Calculated properties

formula & symmetry & system & theory & entropy S at T = 298.15 K [J/(mol K)] & experiment \\
\hline
CsLaS2 & R-3m & - & PET-OMAD-S (machine-learned potential) & 167.40 & - \\
Zr2TaC2N & P-3m1 & - & DFT-PBEsol & 110.04 & - \\
RbLiS & P4/nmm & - & DFT-PBEsol & 98.22 & - \\
Ga2AlSb3 & P3m1 & - & DFT-PBEsol & 222.06 & - \\
NiAs-type nickel(II) selenide (NiSe) & - & - & DFT-PBEsol & 72.74 & NiSe (phase not stated): standard entropy 75.2 J/(mol K) (298 K) \\
TaAl2 & P6/mmm & - & DFT-PBEsol & 87.36 & - \\
TaMo2 & I4/mmm & - & PET-OMAD-S (machine-learned potential) & 92.40 & - \\
tetragonal platinum monosulfide (PtS) & - & at 10 GPa & PET-OMAD-S (machine-learned potential) & 56.84 & PtS (P42/mmc) at ambient pressure: standard entropy 55.1 J/(mol K) (298 K) \\
AlB2-type hafnium diboride (HfB2) & - & - & PET-OMAD-S (machine-learned potential) & 45.93 & standard entropy 10.2 cal/(mol K) (298 K) \\
hexagonal PtSn & - & at 6 GPa & PET-OMAD-S (machine-learned potential) & 79.12 & - \\
KLaO2 & R-3m & - & PET-OMAD-S (machine-learned potential) & 114.96 & - \\
RbBiS2 & R-3m & - & DFT-PBEsol & 162.84 & - \\
In2ScN3 & P-3m1 & - & DFT-PBEsol & 128.28 & - \\
YScGaN3 & P3m1 & - & PET-OMAD-S (machine-learned potential) & 119.10 & - \\
InBNP & R3m & - & DFT-PBEsol & 67.00 & - \\
shandite-type Ni3Pb2Se2 & - & - & PET-OMAD-S (machine-learned potential) & 306.32 & - \\
InAl2P2N & P3m1 & - & DFT-PBEsol & 132.78 & - \\
niobium monocarbide (NbC) & P-6m2 & - & DFT-PBEsol & 38.94 & NbC (Fm-3m): standard entropy 35.4 J/(mol K) (298 K) \\
TaNbC2 & P-3m1 & - & PET-OMAD-S (machine-learned potential) & 77.52 & - \\
hexagonal gallium(III) phosphide (GaP) & - & - & DFT-PBEsol & 52.84 & GaP (cubic, F-43m): standard entropy 52.3 J/(mol K) (298 K) \\
CaPt5 & P6/mmm & - & DFT-PBEsol & 248.10 & - \\
wurtzite zinc sulphide (ZnS) & P63mc & at 2.5 GPa & DFT-PBEsol & 57.98 & ZnS (sphalerite, F-43m) at ambient pressure: standard entropy 57.7 J/(mol K) (298.15 K) \\
WC-type molybdenum phosphide (MoP) & - & - & PET-OMAD-S (machine-learned potential) & 42.00 & - \\
lonsdaleite (carbon) (C) & - & - & PET-OMAD-S (machine-learned potential) & 2.586 & C (graphite, P63/mmc): standard entropy 5.694 J/(mol K) (298 K) \\
Sc2GaN3 & I4/mmm & - & DFT-PBEsol & 112.14 & - \\
ScYAlN3 & P3m1 & - & DFT-PBEsol & 100.44 & - \\
AlB2-type titanium diboride (TiB2) & - & - & PET-OMAD-S (machine-learned potential) & 27.897 & standard entropy 28.5 J/(mol K) (298.15 K) \\
ordered Si0.5Ge0.5 & P-6m2 & - & DFT-PBEsol & 25.89 & - \\
AlBP2 & P-4m2 & - & PET-OMAD-S (machine-learned potential) & 66.72 & - \\
AlB2-type niobium diboride (NbB2) & - & at 8 GPa & PET-OMAD-S (machine-learned potential) & 38.70 & NbB2 (P6/mmm) at ambient pressure: standard entropy 39 J/(mol K) (298 K) \\
K2HgO2 & I4/mmm & - & PET-OMAD-S (machine-learned potential) & 176.05 & - \\
B2NP & P-4m2 & - & DFT-PBEsol & 30.524 & - \\